1. FeP2 (010) on top of PbSe (111): r²SCAN+rVV10 with HSE06 band edges valence-band offset (FeP2 minus PbSe) -1.19 eV, conduction-band offset (FeP2 minus PbSe) 0.115 eV
2. Ba3P2O8 (0001) on top of AlInP2 (100) [zincblende (110)]: r²SCAN+rVV10 with HSE06 band edges valence-band offset (Ba3P2O8 minus AlInP2) -0.384 eV, conduction-band offset (Ba3P2O8 minus AlInP2) 4.49 eV
3. SnS2 (0001) on top of Al5C3N (0001): r²SCAN+rVV10 with HSE06 band edges valence-band offset (SnS2 minus Al5C3N) -1.26 eV, conduction-band offset (SnS2 minus Al5C3N) -1.27 eV
4. SrMg2Sb2 (0001) on top of ZnSiAs2 (110): r²SCAN+rVV10 with HSE06 band edges valence-band offset (SrMg2Sb2 minus ZnSiAs2) 0.30 eV, conduction-band offset (SrMg2Sb2 minus ZnSiAs2) -0.10 eV
5. AlInAs2 (100) [zincblende (110)] on top of cubic CdSe (110): r²SCAN+rVV10 with dielectric-dependent hybrid r²SCAN band edges (remark: not checked against measurements) valence-band offset (AlInAs2 minus CdSe) 0.90 eV, conduction-band offset (AlInAs2 minus CdSe) 0.74 eV
6. NiBr2 (0001) on top of Cu2CdGeTe4 (001): r²SCAN+rVV10 with HSE06 band edges valence-band offset (NiBr2 minus Cu2CdGeTe4) -2.09 eV, conduction-band offset (NiBr2 minus Cu2CdGeTe4) 0.664 eV
7. F-43m CuBr(110) on I-4 BAsO4(100): r²SCAN+rVV10 with HSE06 band edges valence-band offset (CuBr minus BAsO4) 5.53 eV, conduction-band offset (CuBr minus BAsO4) 0.97 eV
8. Fd-3m La2Zr2O7(110) on Pnma CaZrO3(100): r²SCAN+rVV10 with HSE06 band edges valence-band offset (La2Zr2O7 minus CaZrO3) 0.600 eV, conduction-band offset (La2Zr2O7 minus CaZrO3) 0.514 eV
9. Ba3In2O6 (001) on top of NaI (100): r²SCAN+rVV10 with HSE06 band edges valence-band offset (Ba3In2O6 minus NaI) 0.345 eV, conduction-band offset (Ba3In2O6 minus NaI) -2.01 eV
10. F-43m GaAs(110) on Fm-3m SrCl2(110): r²SCAN+rVV10 with HSE06 band edges valence-band offset (GaAs minus SrCl2) 3.42 eV, conduction-band offset (GaAs minus SrCl2) -1.92 eV
11. SrTiO3 (100) on top of GaP (100), lattice match 2: r²SCAN+rVV10 with HSE06 band edges valence-band offset (SrTiO3 minus GaP) -2.06 eV, conduction-band offset (SrTiO3 minus GaP) -0.940 eV
12. ZnGeAs2 (110) on top of GaP (110): hybrid DFT (HSE06) (remark: not checked against measurements) valence-band offset (ZnGeAs2 minus GaP) 0.57 eV, conduction-band offset (ZnGeAs2 minus GaP) -0.60 eV
13. Sr2Nb2O7 (010) on top of ZnSiAs2 (110): r²SCAN+rVV10 with HSE06 band edges valence-band offset (Sr2Nb2O7 minus ZnSiAs2) -3.69 eV, conduction-band offset (Sr2Nb2O7 minus ZnSiAs2) -1.34 eV
14. HfO2 (011) (Pbca) on top of Mg3P2O8 (011): r²SCAN+rVV10 with HSE06 band edges valence-band offset (HfO2 minus Mg3P2O8) 0.542 eV, conduction-band offset (HfO2 minus Mg3P2O8) -0.693 eV
15. Pbca ZnSb(010) on Pbam PbZrO3(100): r²SCAN+rVV10 with HSE06 band edges valence-band offset (ZnSb minus PbZrO3) 1.26 eV, conduction-band offset (ZnSb minus PbZrO3) -1.61 eV
16. Sc2Si2O7 (110) on top of AgAlS2 (101), lattice match 2: r²SCAN+rVV10 with HSE06 band edges valence-band offset (Sc2Si2O7 minus AgAlS2) -2.59 eV, conduction-band offset (Sc2Si2O7 minus AgAlS2) 0.603 eV
17. Pn-3m Ag2O(110) on P63/mmc SrCuAs(10-12): r²SCAN+rVV10 with HSE06 band edges valence-band offset (Ag2O minus SrCuAs) -1.00 eV, conduction-band offset (Ag2O minus SrCuAs) -0.49 eV
18. PdSe2 (001) on top of PbZrO3 (001): r²SCAN+rVV10 with HSE06 band edges valence-band offset (PdSe2 minus PbZrO3) 0.58 eV
19. KZnF3 (100) on top of CdZnTe2 (001) [zincblende (100)]: r²SCAN+rVV10 with HSE06 band edges valence-band offset (KZnF3 minus CdZnTe2) -3.66 eV, conduction-band offset (KZnF3 minus CdZnTe2) 1.19 eV
20. SiGe (110) on top of BaO2 (001): r²SCAN+rVV10 with HSE06 band edges valence-band offset (SiGe minus BaO2) 1.14 eV, conduction-band offset (SiGe minus BaO2) -1.71 eV
21. Li2Se (111) on top of KInTe2 (110), lattice match 2: r²SCAN+rVV10 with HSE06 band edges valence-band offset (Li2Se minus KInTe2) -0.816 eV, conduction-band offset (Li2Se minus KInTe2) 1.25 eV
22. P (010) on top of LuNbO4 (110): r²SCAN+rVV10 with HSE06 band edges valence-band offset (P minus LuNbO4) 1.86 eV, conduction-band offset (P minus LuNbO4) -2.95 eV
23. Al4CO4 (010) on top of CrN (100): r²SCAN+rVV10 with HSE06 band edges valence-band offset (Al4CO4 minus CrN) -2.66 eV, conduction-band offset (Al4CO4 minus CrN) 0.93 eV
24. BaZrO3 (110) on top of Cu2CdSiTe4 (001), lattice match 2: r²SCAN+rVV10 with HSE06 band edges valence-band offset (BaZrO3 minus Cu2CdSiTe4) -2.91 eV, conduction-band offset (BaZrO3 minus Cu2CdSiTe4) 0.634 eV
25. Li3NbO4 (100) on top of t-ZrO2 (001): r²SCAN+rVV10 with HSE06 band edges valence-band offset (Li3NbO4 minus ZrO2) 0.419 eV, conduction-band offset (Li3NbO4 minus ZrO2) 0.210 eV
26. HfSe3 (001) on top of Si3Ge (112) [diamond structure (110)]: r²SCAN+rVV10 with HSE06 band edges valence-band offset (HfSe3 minus Si3Ge) -0.39 eV, conduction-band offset (HfSe3 minus Si3Ge) -0.38 eV
27. cubic SrZrO3 (110) on top of CuGaSe2 (101): r²SCAN+rVV10 with HSE06 band edges valence-band offset (SrZrO3 minus CuGaSe2) -2.25 eV, conduction-band offset (SrZrO3 minus CuGaSe2) 1.23 eV
28. Cu3TaTe4 (110) on top of cubic HfO2 (110): r²SCAN+rVV10 with HSE06 band edges valence-band offset (Cu3TaTe4 minus HfO2) 2.77 eV, conduction-band offset (Cu3TaTe4 minus HfO2) -1.03 eV
29. Pnna BiNbO4(010) on Cmc21 Ge2ON2(110): r²SCAN+rVV10 with HSE06 band edges valence-band offset (BiNbO4 minus Ge2ON2) 0.10 eV
30. AlGaAs2 (001) [zincblende (100)] on top of TiO2 (100) (P4_2/mnm): r²SCAN+rVV10 with HSE06 band edges valence-band offset (AlGaAs2 minus TiO2) 2.92 eV, conduction-band offset (AlGaAs2 minus TiO2) 1.29 eV
31. Sb2S3 (100) on top of BaB2Se6 (001): r²SCAN+rVV10 with HSE06 band edges valence-band offset (Sb2S3 minus BaB2Se6) 0.25 eV, conduction-band offset (Sb2S3 minus BaB2Se6) -0.55 eV
32. P-4m2 InGaAs2(112) [zincblende (110)] on Fd-3m Ge(110), fit 3: r²SCAN+rVV10 (remark: not checked against measurements) valence-band offset (InGaAs2 minus Ge) -0.40 eV, conduction-band offset (InGaAs2 minus Ge) -0.53 eV